Simulation summary

r2SCAN meta-GGA gives Gd2SiO4(CO3) (space group P-1, triclinic) a spacing of the two lowest conduction bands in the spin channel of the CBM of 0.00 eV, a hole mass of 4.6 m_0, a DOS effective mass m*_DOS (holes) of 5.8 m_0, an effective valence band density of states (300 K) of 3.5e+20 per cm³ and an energy offset ΔE to the next same-spin valence band of 0.17 eV.